DFT results

Crystal, Space group, System, Theory, Calculated electronic band gap [eV], experiment
Ca2Be2As2S, "R-3m, no. 166", -, G0W0 with spin-orbit coupling, 1.90, -
B1 KF, -, at the r2SCAN geometry, hybrid DFT (HSE06), 8.25, "band gap = 10.8 eV (rock salt, mostly low-temperature values)"
BaCaMo2O8, "I-4, no. 82", -, evGW@r2SCAN, 6.65, -
Na3NiGa2O6, C2/m, -, hybrid DFT (HSE06), 2.33, -
C15H14N2O3, "C2/c, no. 15", -, hybrid DFT (HSE06), 3.75, -
NixMg1−xWO4 (x = 0.125), "P2/c, no. 13", random alloy, hybrid DFT (HSE06), 4.62, -
BaNi3O6, "C2/m, no. 12", -, hybrid DFT (HSE06), 2.10, -
Rb2AuCuTe2, "P-6m2, no. 187", cell parameters taken from K2AuCuTe2, DFT (r2SCAN), 0.00, -
Fr2AsOF5, "I4mm, no. 107", external pressure of 1.5 GPa, B3LYP, 5.38, -
MgSe1−xSx (x = 0.889), "F-43m, no. 216", random alloy, hybrid DFT (HSE06), 4.34, -
LiAgMoCl6, P-31c, -, hybrid DFT (HSE06), 1.16, -
Na2SiN2, "Ibam, no. 72", -, hybrid DFT (HSE06), 3.58, -